With Boltzmann equation in r2SCAN+U, we obtain for B1 O4 V1 (space group I4̄) (temperature: 300, grain: 20) a r2SCAN+U BTE mode-averaged phonon linewidth normalized by frequency at 300 K of 9.97 %.